First-principles data

Ta4Nb4Ru [I4/mmm], (310) surface | r2SCAN+rVV10 | work function 3.89 eV
NaHgAs (100) surface [#62] | r2SCAN+rVV10 | work function 2.81 eV
LiFe4N4 (001) surface [#11] | r2SCAN | work function 2.09 eV
BaCaAu2In2 (10-10) surface [#164], terminated by a half-occupied layer of BaCa over AuIn | r2SCAN | work function 2.81 eV
Pr11Ni4In9 (100) surface [#65], terminated by 2 Pr over Pr | r2SCAN | work function 2.76 eV
SmCu2Ge2 [I4/mmm], (001) surface, ending in Sm over Ge | r2SCAN | work function 2.30 eV
Zr2Co2Al (100) surface [#127], 6.9 Å slab | r2SCAN+rVV10 | work function 3.59 eV
Hf3P [Cmcm], (010) surface, 10.2 Å film | SOGGA | work function 4.02 eV
Hf5Te (201) surface [#12] | r2SCAN | work function 3.63 eV
Th3P4-type La3Se4 (211) surface, terminated by a half-occupied layer of Se over Se and La | r2SCAN+rVV10 | work function 3.47 eV
Sr3Hg2 (110) surface [#127], terminated by a half-occupied layer of Sr over Sr | r2SCAN | work function 2.58 eV
iron tetraboride (FeB4) [#194], (10-10) surface plane, 7.4 Å slab | r2SCAN | work function 5.06 eV
BaMg2AgSi (100) surface [#107], 9.1 Å slab | PBEsol | work function 3.16 eV
AuGeP2 (110) surface [#122], 5.9 Å slab | optB88-vdW | work function 5.30 eV
CaGeN (210) surface [#129] | r2SCAN | work function 2.97 eV
MnBeB3 (110) surface [#31], spin-restricted | r2SCAN | work function 4.54 eV